compound & space group & functional & calculated energy gap [eV] \\
\hline
BaScReO6 & P312 & DFT-r2SCAN & 2.61 \\